DFT results

| Crystal | Space group | Theory | Result |
|---|---|---|---|
| Ta5Au | C2/m | r²SCAN | cell volume V 214.2 Å³; number of formula units Z 2 |
| Ge2SbTe2 | R3m | vdW-DF3-opt2 | unit-cell volume (hexagonal axes) 846.0 Å³; number of atoms in the cell 30 |
| Cd2SbI | P4/mmm | GGA-PBE | conventional cell volume (4 atoms) 120.4 Å³; volume per atom 30.10 Å³ |
| BaLa2O4 | P2_1/m | r²SCAN | cell volume (Z = 2) 288.5 Å³ |
| Ba4MnFeWSbO12 | P4_2mc | r²SCAN | volume of the unit cell (40 atoms) 551.6 Å³ |
| SnSiGe2O8 | Imm2 | MACE-MPA-0+D3(BJ) (machine-learned potential) | unit cell volume 235.7 Å³; number of atoms in the cell 24; volume per atom 9.821 Å³ |
| MgZnSe2 | P4/mmm | SCAN | volume of the unit cell 77.91 Å³; number of atoms in the cell 4 |
| Cu2GeTe3 | Cc | MACE-MPA-0 (machine-learned potential) | conventional cell volume (Z = 4) 665.8 Å³; volume per atom 27.74 Å³ |